DFT results

Compound	Space group	System	Functional	Remark	Result
NaNdFeWO₆	#4	-	HSE06	4f moments left out	sizes of the largest moments within atomic spheres (Fe) 3.43 μB
Rb2PaF7	C2/c	(001) surface, ending in F over F and Rb	r²SCAN	-	outer atoms move out from slab middle (F) 0.14 Å
BiPaS₄	#26	(010) facet	r2SCAN+rVV10	-	surface energy 0.39 J/m²
Na₂Pb₃ZrS₆	#12	-	r²SCAN	-	electron density of states mass 0.98 m_e; effective density of conduction states at 300 K 2.4e+19 per cm³; distance to the next conduction band 0.20 eV; hole mass 0.37 m_e; hole density of states mass 0.39 m_e; effective density of valence states at 300 K 6e+18 per cm³
La8As3Se5	R-3m	-	r2SCAN+rVV10	-	states at the Fermi level per eV per atom of its element (La 5d) 0.53; states at the Fermi level per eV per atom of its element (La 4f) 0.10; states at the Fermi level per eV per atom of its element (As 4s) 0.001; states at the Fermi level per eV per atom of its element (As 4p) 0.057; states at the Fermi level per eV per atom of its element (Se 4p) 0.050
Sr2In3	Cmce	-	r²SCAN	-	plasma frequency 3.23 eV; rms Fermi velocity 4.99 ×10⁵ m/s; resistivity times mean free path 27.0 ×10⁻¹⁶ Ω m²; lowest plasma frequency 2.12 eV; highest plasma frequency 4.20 eV; resistivity times mean free path along best axis 19.2 ×10⁻¹⁶ Ω m²
SrNb₂O₅	#65	-	PBEsol+DMFT	-	largest lasting moment of a d shell in the paramagnet 0.056 μB; largest instantaneous moment of a d shell 1.450 μB; mass enhancement of the quasiparticles 1.107
Sr₂MgPd₃Ga₄	#115	-	r²SCAN	-	nearest neighbours (Pd–Ga) 2.55 Å; nearest neighbours (Mg–Ga) 2.67 Å; nearest neighbours (Sr–Ga) 3.34 Å
Li₃Rh₂Ge	#164	-	r²SCAN	-	density 6.26 g/cm³; energy above competing phases 77 meV/atom; cohesive energy 3.64 eV/atom; states at Fermi level 0.23 per eV per atom
BiAuS₂	#166	-	r2SCAN+rVV10	-	percent change of axes for 1 percent of volume (a) 0.57; percent change of axes for 1 percent of volume (c) -0.13
C7H3F2N	P21/m	at 2 GPa	DSH	-	calculated smallest direct gap 5.987 eV
Nb₅VW₂	#139	-	r²SCAN	-	density 10.8 g/cm³
In₂Sb₂S	#166	-	rev-vdW-DF2	-	formation energy 0.01 eV per atom
ZrNb₂CrC₄	#160	(11-20) facet, thickness t = 4.7 Å	PET-OMat-S (machine-learned potential)	-	surface energy 2.73 J/m²
CoNi₂Rh	#139	-	r²SCAN	-	magnetisation 1.15 T; spin polarisation at Fermi level -61 %
Ag₂GaBS₄	#82	electrons as charge carriers	HSE06+SOC	-	Seebeck coefficient at 600 K (doping 1e+18 per cm³) -394 μV/K; Seebeck coefficient at 600 K (doping 1e+19 per cm³) -205 μV/K; Seebeck coefficient at 600 K (doping 1e+20 per cm³) -68 μV/K